First-principles data

| compound | space group | functional | result |
|---|---|---|---|
| Pb2H2O2ClBr | P3m1, No. 156 | PET-MAD-S 1.6 (machine-learned potential) | volume of the unit cell 157.0 Å³; number of atoms in the cell 8 |
| CdPb5SeTe5 | P3m1, No. 156 | GFN1-xTB (tight binding) | volume of the unit cell (Z = 1) 351.7 Å³; volume per atom 29.31 Å³ |
| CoNi2PdGe2Si2 | Pm | SevenNet-0 (machine-learned potential) | volume of the unit cell (Z = 1) 108.4 Å³ |
| La2LuAlO6 | R-3 | r²SCAN | volume of the unit cell (hexagonal axes) 382.2 Å³; number of atoms in the cell 30 |
| MgCsSb | P4/nmm, No. 129 | r²SCANh | volume of the unit cell (Z = 2) 219.2 Å³ |
| chalcopyrite ZnGeSb2 | I-42d, No. 122 | HSE | volume of the unit cell 458.0 Å³; number of formula units Z 4 |
| HfMgO3 | Cmcm, No. 63 | r²SCAN+D3(BJ) | volume of the unit cell 219.0 Å³; number of formula units Z 4 |
| WTiCAl | R3m, No. 160 | GGA-PBE | volume of the unit cell (hexagonal axes, 12 atoms) 164.8 Å³ |